DFT results

Fe3CoPd2 [C2/m] was studied in r2SCAN, where its incompressibility equals 175 GPa.